First-principles data

| formula | symmetry | method | remark | result |
|---|---|---|---|---|
| GeSbTe | P3m1 | r2SCAN+rVV10 | - | total spin moment per formula unit 0.00 μB |
| CaSiB3 | Cmmm | r2SCAN | - | net magnetic moment 0.00 μB per formula unit |
| tantalum molybdenum nitride Ta63MoN64 | I4/mmm | r2SCAN | the magnetic order is undecided | total spin moment per formula unit 2.20 μB |
| sodium cadmium oxide NaCd4O5 | Immm | r2SCAN+rVV10 | - | magnetic moment 1.0 μB/formula unit |
| cesium potassium vanadium iodide Cs2KVI6 | Fm-3m | LDA | another spin order may be lower | net moment 2.0 μB/formula unit |
| niobium germanide NbGe6 | C2 | r2SCAN | - | magnetic moment per formula unit 0.00 μB |
| Rb2CeCl6 | P-3m1 | r2SCAN+rVV10 | - | total magnetic moment 0.00 μB per formula unit |
| FeOs intermetallic | P4/nmm | r2SCAN | - | magnetic moment 3.19 μB/formula unit |
| SrCo9Pb2 intermetallic | P4/mbm | PBE | another spin order may be lower | magnetic moment per formula unit 12.66 μB |
| CrNi5 intermetallic | P4/mmm | r2SCAN | another spin order may be lower | total spin moment per formula unit 3.26 μB |
| Ce2Ni3AuSn4 intermetallic | P-4m2 | r2SCAN | - | total spin moment 0.00 μB/formula unit |
| IrSi3As3 | P21 | r2SCAN | - | net moment 0.00 μB/formula unit |